First-principles data

ThPtGe in I41md, no spin by r2SCAN -> atomic volume 22.1 Å³ per atom